First-principles data

[r²SCAN+U] rhombohedral VSiF₆ (R3̄): field gradient Vzz (F) = 14.0 ×10²¹ V/m², field gradient's asymmetry (F) = 0.17
[r²SCAN+rVV10] trigonal C₁₀H₈N₄S (P3₂21): field gradient Vzz (S) = 15.7 ×10²¹ V/m², field gradient's asymmetry (S) = 0.40, quadrupole coupling size (S) = 26.3 MHz, highest NQR line (S) = 13.5 MHz
[r2SCAN] CsGaCr2O8 (C2/m): field gradient Vzz (Cs) = -7.10 ×10²¹ V/m², field gradient's asymmetry (Cs) = 0.42, quadrupole coupling size (Cs) = 0.589 MHz, highest NQR line (Cs) = 0.124 MHz, field gradient Vzz (Ga) = 1.10 ×10²¹ V/m², field gradient's asymmetry (Ga) = 0.53
[r2SCAN] monoclinic Ni₈V₂Ge (C2/m): field gradient Vzz (V) = 1.10 ×10²¹ V/m², field gradient's asymmetry (V) = 0.20, quadrupole coupling size (V) = 1.39 MHz, highest NQR line (V) = 0.296 MHz, field gradient Vzz (Ge) = 2.34 ×10²¹ V/m², field gradient's asymmetry (Ge) = 0.90
[r²SCAN+rVV10] monoclinic W₂NaO₂F₉ (P2/c): field gradient Vzz (O) = -5.11 ×10²¹ V/m², field gradient's asymmetry (O) = 0.09, quadrupole coupling size (O) = 3.16 MHz, highest NQR line (O) = 0.948 MHz
[r2SCAN] Ba6Pt2Se (R3): field gradient Vzz (Se) = 0.01 ×10²¹ V/m²
[r2SCAN] orthorhombic CuErS₂ (Pnma): field gradient Vzz (Cu) = -3.09 ×10²¹ V/m², field gradient's asymmetry (Cu) = 0.08, quadrupole coupling size (Cu) = 16.5 MHz, highest NQR line (Cu) = 8.24 MHz
[r2SCAN] hexagonal Ni₃CaGe₂ (P6₃/mmc): field gradient Vzz (Ca) = -1.12 ×10²¹ V/m², field gradient's asymmetry (Ca) = 0.00, quadrupole coupling size (Ca) = 1.11 MHz, highest NQR line (Ca) = 0.238 MHz, field gradient Vzz (Ge) = 3.38 ×10²¹ V/m², field gradient's asymmetry (Ge) = 0.00
[r2SCAN] cubic Al₂Rh₆B (Fm3̄m): field gradient Vzz (Rh) = -4.34 ×10²¹ V/m², field gradient's asymmetry (Rh) = 0.00, field gradient Vzz (Al) = 0.00 ×10²¹ V/m², field gradient Vzz (B) = 0.00 ×10²¹ V/m²
[r2SCAN] tetragonal GaZr₄Si (P4/mcc): field gradient Vzz (Zr) = 6.91 ×10²¹ V/m², field gradient's asymmetry (Zr) = 0.14, quadrupole coupling size (Zr) = 29.4 MHz, highest NQR line (Zr) = 8.79 MHz, field gradient Vzz (Ga) = 6.73 ×10²¹ V/m², field gradient's asymmetry (Ga) = 0.00
[r2SCAN] shandite Pb₂Ni₃S₂: field gradient Vzz (Ni) = -1.61 ×10²¹ V/m², field gradient's asymmetry (Ni) = 0.81, quadrupole coupling size (Ni) = 6.32 MHz, highest NQR line (Ni) = 3.48 MHz, field gradient Vzz (S) = -1.24 ×10²¹ V/m², field gradient's asymmetry (S) = 0.00
[r²SCAN+rVV10] monoclinic C₈H₁₂CdN₆O₄S₂ (P2₁/c): field gradient Vzz (Cd) = 4.07 ×10²¹ V/m², field gradient's asymmetry (Cd) = 0.49, field gradient Vzz (S) = 21.3 ×10²¹ V/m², field gradient's asymmetry (S) = 0.75, quadrupole coupling size (S) = 35.7 MHz, highest NQR line (S) = 19.5 MHz
[r2SCAN] rhombohedral ZnRu₃Y₂ (R3̄m): field gradient Vzz (Y) = -1.95 ×10²¹ V/m², field gradient's asymmetry (Y) = 0.00, field gradient Vzz (Ru) = -4.68 ×10²¹ V/m², field gradient's asymmetry (Ru) = 0.71, quadrupole coupling size (Ru) = 52.1 MHz, highest NQR line (Ru) = 14.4 MHz
[r2SCAN] orthorhombic Na₂B₂S₅ (Pnma): field gradient Vzz (Na) = 0.53 ×10²¹ V/m², field gradient's asymmetry (Na) = 0.83, quadrupole coupling size (Na) = 1.32 MHz, highest NQR line (Na) = 0.733 MHz
[r2SCAN] Zr2Mn2C3 (C2/m): field gradient Vzz (Zr) = 8.05 ×10²¹ V/m², field gradient's asymmetry (Zr) = 0.17, quadrupole coupling size (Zr) = 34.3 MHz, highest NQR line (Zr) = 10.2 MHz, field gradient Vzz (Mn) = -5.60 ×10²¹ V/m², field gradient's asymmetry (Mn) = 0.25
[r2SCAN] monoclinic Al₂Zn₁₂Mg₅ (C2/m): field gradient Vzz (Al) = -0.58 ×10²¹ V/m², field gradient's asymmetry (Al) = 0.57, quadrupole coupling size (Al) = 2.06 MHz, highest NQR line (Al) = 0.585 MHz
[r²SCAN+rVV10] monoclinic Al₂BaBr₈ (P2/c): field gradient Vzz (Ba) = 4.02 ×10²¹ V/m², field gradient's asymmetry (Ba) = 0.69, quadrupole coupling size (Ba) = 22.9 MHz, highest NQR line (Ba) = 12.3 MHz, field gradient Vzz (Al) = -0.26 ×10²¹ V/m², field gradient's asymmetry (Al) = 0.54
[r²SCAN+rVV10] tetragonal Nb₅S₂ (I4/mmm): field gradient Vzz (S) = 1.39 ×10²¹ V/m², field gradient's asymmetry (S) = 0.00, quadrupole coupling size (S) = 2.34 MHz, highest NQR line (S) = 1.17 MHz
[r2SCAN] rhombohedral Al₄GaPd₂ (R3̄m): field gradient Vzz (Pd) = -5.64 ×10²¹ V/m², field gradient's asymmetry (Pd) = 0.00, quadrupole coupling size (Pd) = 90.0 MHz, highest NQR line (Pd) = 27.0 MHz, field gradient Vzz (Ga) = -11.2 ×10²¹ V/m², field gradient's asymmetry (Ga) = 0.00
[r²SCAN+rVV10] tetragonal K₂GeI₂Cl₂ (I4/mmm): field gradient Vzz (Cl) = 12.5 ×10²¹ V/m², field gradient's asymmetry (Cl) = 0.21, quadrupole coupling size (Cl) = 24.7 MHz, highest NQR line (Cl) = 12.4 MHz
[r2SCAN] cubic OsBa₂H₆ (Fm3̄m): field gradient Vzz (Ba) = 0.00 ×10²¹ V/m², field gradient Vzz (Os) = 0.00 ×10²¹ V/m², field gradient Vzz (H) = 1.02 ×10²¹ V/m², field gradient's asymmetry (H) = 0.00, quadrupole coupling size (H) = 0.070 MHz, highest NQR line (H) = 0.053 MHz
[r²SCAN+rVV10] In4Ga2Bi3 (P-1): field gradient Vzz (Ga) = -5.80 ×10²¹ V/m², field gradient's asymmetry (Ga) = 0.71, quadrupole coupling size (Ga) = 24.0 MHz, highest NQR line (Ga) = 12.9 MHz
[r²SCAN+rVV10] orthorhombic HgTlK₂Br₅ (Cmc2₁): field gradient Vzz (Tl) = -13.5 ×10²¹ V/m², field gradient's asymmetry (Tl) = 0.69
[r2SCAN] cubic Rh₅InS₈ (F4̄3m): field gradient Vzz (In) = 1.56 ×10²¹ V/m², field gradient's asymmetry (In) = 0.47, quadrupole coupling size (In) = 29.1 MHz, highest NQR line (In) = 4.76 MHz
[r2SCAN] La2Pt4In3Sn (P-4m2): field gradient Vzz (La) = 2.30 ×10²¹ V/m², field gradient's asymmetry (La) = 0.29, quadrupole coupling size (La) = 11.4 MHz, highest NQR line (La) = 2.43 MHz, field gradient Vzz (Sn) = -4.30 ×10²¹ V/m², field gradient's asymmetry (Sn) = 0.00
[r2SCAN] orthorhombic V₅Ge (Cmmm): field gradient Vzz (Ge) = 0.21 ×10²¹ V/m², field gradient's asymmetry (Ge) = 0.91, quadrupole coupling size (Ge) = 0.990 MHz, highest NQR line (Ge) = 0.153 MHz
[r²SCAN+rVV10] tetragonal FeKP (P4/nmm): field gradient Vzz (K) = -1.05 ×10²¹ V/m², field gradient's asymmetry (K) = 0.10, quadrupole coupling size (K) = 1.53 MHz, highest NQR line (K) = 0.765 MHz, field gradient Vzz (Fe) = 3.16 ×10²¹ V/m², field gradient's asymmetry (Fe) = 0.08
[r2SCAN] tetragonal RuNi₃Ti₈ (P4/mmm): field gradient Vzz (Ru) = 1.43 ×10²¹ V/m², field gradient's asymmetry (Ru) = 0.00, quadrupole coupling size (Ru) = 15.9 MHz, highest NQR line (Ru) = 4.78 MHz
[r2SCAN] hexagonal Al₃Be₂NiHf₃ (P6̄2m): field gradient Vzz (Al) = -0.58 ×10²¹ V/m², field gradient's asymmetry (Al) = 0.79, quadrupole coupling size (Al) = 2.04 MHz, highest NQR line (Al) = 0.559 MHz
[r²SCAN+rVV10] rhombohedral RhBa₈P₃Br₄ (R3̄m): field gradient Vzz (Rh) = -0.41 ×10²¹ V/m², field gradient's asymmetry (Rh) = 0.00, field gradient Vzz (P) = 1.53 ×10²¹ V/m², field gradient's asymmetry (P) = 0.07
[r2SCAN] VMo5B4 (P4/m): field gradient Vzz (V) = -1.04 ×10²¹ V/m², field gradient's asymmetry (V) = 0.00, quadrupole coupling size (V) = 1.30 MHz, highest NQR line (V) = 0.280 MHz, field gradient Vzz (B) = -0.23 ×10²¹ V/m², field gradient's asymmetry (B) = 0.99
[r2SCAN] orthorhombic RuSr₂O₅ (Pnma): field gradient Vzz (Ru) = 10.1 ×10²¹ V/m², field gradient's asymmetry (Ru) = 0.88, quadrupole coupling size (Ru) = 112 MHz, highest NQR line (Ru) = 30.2 MHz